Formula, Space group, Method, Result
magnesium thiogallate, I-42m, DFT-r2SCAN, electron effective mass mn* (density of states) 0.25 m₀; conduction-band effective DOS at 300 K 3.2e+18 cm^-3; energy of the next conduction band above the lowest one 0.86 eV; effective mass of holes 1.2 m₀; density of states effective mass of holes 7.1 m₀; effective density of states for holes at T = 300 K 4.7e+20 cm^-3
K5AsS4Cl2, Amm2, r2SCAN+rVV10, electron effective mass mn* (density of states) 2.0 m₀; conduction-band effective DOS at 300 K 7.2e+19 cm^-3; energy of the next conduction band above the lowest one 1.71 eV; effective mass of holes 2.5 m₀; density of states effective mass of holes 3.8 m₀; effective density of states for holes at T = 300 K 1.8e+20 cm^-3
Sr4Mn3O10, Cmce, r2SCAN+U, electron effective mass mn* (density of states) 14 m₀; conduction-band effective DOS at 300 K 1.3e+21 cm^-3; CB1–CB2 separation within the CBM spin channel 0.00 eV; effective mass of holes 20 m₀; density of states effective mass of holes 15 m₀; effective density of states for holes at T = 300 K 1.5e+21 cm^-3
Na3Ba2USe6, C2/m, r2SCAN+rVV10, electron effective mass mn* (density of states) 11 m₀; conduction-band effective DOS at 300 K 8.8e+20 cm^-3; CB1–CB2 separation within the CBM spin channel 0.00 eV; density of states effective mass of holes 22 m₀; effective density of states for holes at T = 300 K 2.6e+21 cm^-3; VB1–VB2 splitting in the spin channel of the VBM 0.02 eV